formula, method, spacing [Å]
Pd(001)/BeAl₂O₄(100) interface, r2SCAN+rVV10, 1.83